| compound | symmetry | functional | remark | energy relative to the composition-weighted average of Cu₂InBSe₄ and Cu₂InBTe₄ in their I-4 forms [meV/atom] |
|---|---|---|---|---|
| triclinic Cu₂InBTe₃Se | P1 | r²SCAN+SOC | doubtful: it includes the strain energy of another functional's geometry | 12.64 |